Task: estimate the r2SCAN with HSE06's shift result for amorphous Si52Sr38B10 oxide (remark: a learned potential made the glass).
Answer: calculated optical band gap (Tauc) 6.254 eV and refractive index at 633 nm 1.607

Q: What does r2SCAN give for Mg4PdGa (I422)?
A: The lowest zone-center optical phonon frequency (negative if imaginary) is 117.5 cm-1.

Q: What does HSE06 + SOC give for mobile holes (h⁺) in monoclinic KHCO3 (P21/c, #14) (remark: The holes are so heavy that they may hop rather than move in bands, which the calculation assumes)?
A: The Seebeck coefficient S at T = 300 K and doping concentration 1e+18 cm⁻³ is 713 μV/K, the Seebeck coefficient S at T = 300 K and doping concentration 1e+19 cm⁻³ is 515 μV/K, the Seebeck coefficient S at T = 300 K and doping concentration 1e+20 cm⁻³ is 317 μV/K and the Seebeck coefficient S at T = 300 K and doping concentration 1e+21 cm⁻³ is 129 μV/K.

Q: What does r2SCAN give for monoclinic AgIn2Ga5 (P21/m, #11)?
A: The dNN(Ag–Ga) is 2.56 Å, the distance between nearest gallium atoms is 2.63 Å and the dNN(In–Ga) is 2.96 Å.